Simulation summary

scheelite-type CaZnF₄ was studied in PET-MAD, by thermodynamic integration, where its melting point predicted by a universal machine-learning interatomic potential equals 997 K, its heat of fusion by a universal potential equals 54.6 kJ/mol and its volume change on melting (universal potential) equals 3.6 %. Measurements on CaZnF4 (I41/a) find a melting point of 796 °C, or 1069 K.
Zr₃Rh₄Ge₄ [Immm, no. 71] was studied in PET-MAD, by thermodynamic integration, where its melting point predicted by a universal machine-learning interatomic potential equals 1631 K, its heat of fusion by a universal potential equals 300 kJ/mol and its volume change on melting (universal potential) equals 5.5 %.
Within PET-MAD, by thermodynamic integration, Hf₃Nb₂Ga₄ [P6₃/mcm, no. 193] is found to have a melting point predicted by a universal machine-learning interatomic potential of 1811 K, a heat of fusion by a universal potential of 260.1 kJ/mol and a volume change on melting (universal potential) of 5.5 %.
Hf3Ti2Si3 [P63/mcm] was studied in PET-MAD, by thermodynamic integration, where its melting point predicted by a universal machine-learning interatomic potential equals 2424 K, its heat of fusion by a universal potential equals 348.0 kJ/mol and its volume change on melting (universal potential) equals 6.6 %.
Sc5Sn3 [P63/mcm] was studied in PET-MAD, by thermodynamic integration, where its melting point predicted by a universal machine-learning interatomic potential equals 2210 K, its heat of fusion by a universal potential equals 266.4 kJ/mol and its volume change on melting (universal potential) equals 6.1 %. Experimentally, Sc5Sn3 (P63/mcm) has a melting point of 1800 °C (DTA).
Within PET-OMat, by thermodynamic integration, τ-boride Ti₃Ni₂₀B₆ is found to have a melting point predicted by a universal machine-learning interatomic potential of 1482 K, a heat of fusion by a universal potential of 626 kJ/mol and a volume change on melting (universal potential) of 4.9 %.
Na₂CuF₄ [P2₁/c, no. 14] was studied in PET-OMat, by thermodynamic integration, where its melting point predicted by a universal machine-learning interatomic potential equals 675 K, its heat of fusion by a universal potential equals 40.6 kJ/mol and its volume change on melting (universal potential) equals 12.5 %.
OsAl3 [P63/mmc] was studied in PET-MAD, by thermodynamic integration, where its melting point predicted by a universal machine-learning interatomic potential equals 2126 K, its heat of fusion by a universal potential equals 104.4 kJ/mol and its volume change on melting (universal potential) equals 3.7 %.
Within PET-MAD, by thermodynamic integration, RhZn2 [Cmcm] is found to have a melting point predicted by a universal machine-learning interatomic potential of 1334 K, a heat of fusion by a universal potential of 52.2 kJ/mol and a volume change on melting (universal potential) of 6.5 %.
Within PET-MAD, by thermodynamic integration, ScPtSi [Pnma] is found to have a melting point predicted by a universal machine-learning interatomic potential of 2045 K, a heat of fusion by a universal potential of 113.1 kJ/mol and a volume change on melting (universal potential) of 8.9 %.
CePtSi [P-6m2, no. 187] was studied in PET-OMat, by thermodynamic integration, where its melting point predicted by a universal machine-learning interatomic potential equals 1775 K, its heat of fusion by a universal potential equals 111.0 kJ/mol and its volume change on melting (universal potential) equals 11.9 %.
Within PET-MAD, by thermodynamic integration, TiNbAl₆ [P4/mmm, no. 123] is found to have a melting point predicted by a universal machine-learning interatomic potential of 1843 K, a heat of fusion by a universal potential of 276.0 kJ/mol and a volume change on melting (universal potential) of 10.3 %.
Ba₂SrUO₆ [P2₁/c, no. 14] was studied in PET-OMat, by thermodynamic integration, where its melting point predicted by a universal machine-learning interatomic potential equals 2117 K, its heat of fusion by a universal potential equals 215 kJ/mol and its volume change on melting (universal potential) equals 19.7 %.
LaRhGe₃ [I4mm, no. 107] was studied in PET-MAD, by thermodynamic integration, where its melting point predicted by a universal machine-learning interatomic potential equals 1423 K, its heat of fusion by a universal potential equals 131.0 kJ/mol and its volume change on melting (universal potential) equals 8.0 %.
Within PET-MAD, by thermodynamic integration, CaMg2 [P63/mmc] is found to have a melting point predicted by a universal machine-learning interatomic potential of 1076 K, a heat of fusion by a universal potential of 48.0 kJ/mol and a volume change on melting (universal potential) of 5.3 %. In experiments on it, the melting point is 1003 K.
Within PET-OMat, by thermodynamic integration, Sc₂Ni₃Be₁₄ [R-3m, no. 166] is found to have a melting point predicted by a universal machine-learning interatomic potential of 1240 K, a heat of fusion by a universal potential of 232 kJ/mol and a volume change on melting (universal potential) of 1.4 %.